compound & symmetry & case & functional & remark & result \\
\hline
C₁₆H₁₂BClN₂ & P2₁ & - & r2SCAN+rVV10 shifted to the HSE06 gap & - & n∞ 1.94; high-frequency relative permittivity 3.78; refractive index at a wavelength of 589 nm 2.06; Δn(λ → ∞) 0.330; birefringence at 589 nm 0.392; E_onset (direct absorption, α = 1/μm) 3.09 eV \\
Sc₃SeI₄Br₃ & P3m1 & - & r2SCAN+rVV10 & - & distance to the convex hull 28 meV per atom; cohesive energy (E_coh) 4.01 eV atom⁻¹; density ρ 4.41 g cm⁻³; spin-orbit-corrected formation energy per atom -1.668 eV atom⁻¹ \\
YGe₃ & Cmcm & - & DFT (r2SCAN) & - & slope of ω(P) for the highest-energy phonon 3.5 cm-1/GPa; mode Grüneisen parameter γ(ω_max) 1.10; minimum mode Grüneisen parameter for frequencies at or above 50 cm-1 0.86; bulk modulus of elasticity 80 GPa \\
MnTiF6 & R-3 & - & r2SCAN+U & - & magnetic moment per atom 0.00 μB per atom \\
SrMn₃O₄ & P4/mmm & using the SrCu₃O₄ cell parameters & DFT (r2SCAN) & doubtful & magnetic moment per atom 1.38 μB per atom \\
GeSb2Se4 & R3m & - & vdW-DF-cx & - & average volume per atom 25.2 A^3/atom \\
cubanite (CuFe2S3) & Pnma & - & BLYP & in its own antiferromagnetic order & magnetic moment per atom 0.00 μB per atom \\
Ac6CmO12 & R-3 & - & DFT (r2SCAN) & - & me* 3.90 m₀ \\
Cu₁₅ZnAl₄ & P4/mmm & - & DFT (r2SCAN) & - & CIELAB lightness 79; a* 28; yellowness (b*) 8; C* 29 \\
Sr₂CoScPO₃ & P4/nmm & - & DFT (r2SCAN) & - & average spin moment ms per Co site including the moments it induces 0.66 μ_B \\
Sr₂TaO₄ & I4/mmm & - & DFT (r2SCAN) & - & spectral width of the transparent region above the lowest plasmon frequency 2.96 eV; width of the energy window where the principal components of Re ε differ in sign 0.24 eV; chroma C* 32; L* value 38; red–green coordinate a* 27; b* 16 \\
melt-quenched amorphous 49.3B₂O₃–25.4BaO–25.4SiO₂ (mol%) & - & - & r2SCAN with HSE06's shift & a learned potential made the glass & calculated Tauc gap energy ET 6.956 eV; refractive index (633 nm) 1.579 \\
Nb₃Al₅ & Pmmm & - & DFT (PBEsol) & - & K0 141 GPa \\
Cs2NiF5 & P4/mmm & - & MACE-MPA-0+D3(BJ) (machine-learned potential) & doubtful: it relaxed to a cell whose proportions differ from the given one's by over 8% & arithmetic mean of the Voigt and Reuss shear moduli 7.92 GPa; VRH-averaged elastic modulus E 21.51 GPa; frequency of the highest optical mode at Γ in the computed cell 519.5 cm-1; Poisson's ratio (Hill) 0.358; longitudinal wave speed cL in a polycrystal 2.969 km s⁻¹; vt (polycrystal) 1.397 km s⁻¹ \\
MnFe5Ga4 & P4/mmm & +2.25% shear strain between [100] and [001] & hybrid DFT (HSE06) & doubtful: it relaxed to a cell whose proportions differ from the given one's by over 8% & magnetic moment per atom 1.81 μB per atom \\
Ti₅Cu & Cmmm & - & DFT (r2SCAN) & - & mean density of states in a window of roughly ±0.2 eV centred on EF 1.412 states/eV per atom; intraband plasma frequency ωp (isotropic average) 3.066 eV; orientationally averaged ρλ figure of merit 12.01 10⁻¹⁶ Ω m² \\
Rb₃Hg₄Bi₂ & C2/m & (112) slab & r2SCAN+rVV10 & - & surface energy σ 0.35 J m⁻² \\
Rb₂MgGeTe₄ & I4̄2m & - & r2SCAN+rVV10 shifted to the HSE06 gap & - & ordinary refractive index at 589 nm 2.73; refractive index along the c axis at 589 nm 3.01 \\
Ge7Si5 & Pm & - & PET-MAD-S 1.6 (machine-learned potential) & without LO-TO splitting & highest phonon wavenumber at q = 0 (without LO–TO splitting) 485 cm-1 \\
LiLa₂TaO₆ & P2₁/c & calculated at 300 K & DFT (r2SCAN) & - & third-order anharmonic force in classically sampled thermal configurations as a percent of the harmonic force 15; % of heat-carrying phonon scattering from 4ph processes 8; Wigner coherence term as a percentage of total κL 23 \\
RhPtCuSn & F-43m & - & DFT (r2SCAN) & - & Pt–Cu nearest-neighbor distance 2.70 Å; Rh–Cu nearest-neighbor distance 2.70 Å; Rh–Sn nearest-neighbor distance 2.70 Å \\
YTaAs & I4/mmm & +0.75% biaxial strain in the (001) plane & hybrid DFT (HSE06) & - & lowest q = 0 optical phonon frequency ν_opt (minus sign if imaginary) 120.6 cm-1 \\
alpha-quartz SiO₂ & P3₂21 & (N_O–Hᵢ) defect complex & DFT (r2SCAN) & - & E_bind (N_O[0] + Hᵢ[+1] ⇌ (N_O–Hᵢ)[+1], isolated defects minus complex) 1.22 eV; E_bind (N_O[−1] + Hᵢ[+1] ⇌ (N_O–Hᵢ)[0], isolated defects minus complex) 3.67 eV \\
C₆H₂₄B₂CrN₂ & C2/c & - & hybrid DFT (HSE06) & - & calculated direct band gap 4.47 eV \\